{"formula": "monoclinic As2S3Sb4Te", "sg": "Cm", "xc": "r²SCAN+D3(BJ)", "volume of the unit cell [Å³]": 520.8, "number of formula units Z": 2}
{"formula": "tetragonal Mo5TaTi2", "sg": "P4/mmm", "xc": "EAM (force field)", "unit cell volume [Å³]": 259.7, "number of formula units Z": 2}
{"formula": "tetragonal AgAt4In", "sg": "I-4", "xc": "PET-MAD-S 1.6 (machine-learned potential)", "unit cell volume (12 atoms) [Å³]": 509.9}
{"formula": "ScRh2Ag", "sg": "P4/mmm", "xc": "LDA", "cell volume V [Å³]": 59.58, "number of formula units Z": 1, "volume per atom [Å³]": 14.90}